{"compound": "Bi2Sr2O5", "space_group": "#62", "system": "structure relaxed at the r²SCAN level", "method": "HSE", "computed E_gap [eV]": 3.20}
{"compound": "Tl2SiCl6", "space_group": "#225", "method": "WC", "lowest zone-centre optic mode frequency (negative when imaginary) [cm-1]": 34.82}
{"compound": "V2Ti2Ta3C7", "space_group": "#166", "system": "Ge-on-C substitution (next to 3 Ta and 3 Ti), 14.3% Ge-doped", "method": "HSEsol", "DOS near E_F (about ±0.4 eV) [states/eV per atom]": 0.318}
{"compound": "Mn2NbHf", "space_group": "#123", "method": "r²SCAN", "Im ε_inter at ħω = 0.5 eV": 47, "Im ε_inter at ħω = 0.75 eV": 39, "Im ε_inter at ħω = 1 eV": 32, "Im ε_inter at ħω = 1.25 eV": 28, "Im ε_inter at ħω = 1.5 eV": 28, "Im ε_inter at ħω = 2 eV": 40}
{"compound": "double perovskite OsFeCa2O6", "system": "(10-1)-oriented surface, terminated by a half layer of O over a half layer of O, O, Ca2FeOs, O, 2 O, 2 O and O, from the bulk band edges", "method": "r²SCAN+U", "surface EA [eV]": 3.96}
{"compound": "PtFe5Ti6", "space_group": "#65", "method": "r²SCAN", "Ti–Fe nearest-neighbor distance [angstrom]": 2.56, "Ti–Pt nearest-neighbor distance [angstrom]": 2.66}
{"compound": "Pt9RuMg2", "space_group": "#123", "method": "r²SCAN", "d ln M/d ln V": 2.36, "B [GPa]": 219}
{"compound": "VZnAgO4", "space_group": "#82", "method": "r²SCAN", "remark": "signs depend on the cell's orientation", "d14 (SHG) [pm/V]": -7.41, "d31 (SHG) [pm/V]": 4.13}